La2Au4Al3Sn [P-4m2] by r2SCAN -> wavelength of the reflectance dip 400 nm, reflectance R(λ$_{dip}$) 41 %